DFT results

Task: estimate the hybrid DFT (HSE06) result for TaNbW2C2 (Pm).
Answer: cell volume V 78.03 Å³ and number of atoms in the cell 6

Task: estimate the AM05 result for Cd3Mg2SeTe4 (I-4m2).
Answer: cell volume V 656.4 Å³, number of atoms in the cell 20 and volume per atom 32.82 Å³